| formula | functional | energy above hull [meV/atom] | cohesive energy [eV/atom] | density [g/cm³] |
|---|---|---|---|---|
| Tutton salt Cs2Mg(SeO4)2·6H2O | r2SCAN | 0.0 | 3.73 | 2.96 |